monoclinic HgMg₅O₆ (C2/m) by r2SCAN+D3(BJ)-ATM => cell volume 244.3 Å³, number of atoms in the cell 24, volume per atom 10.18 Å³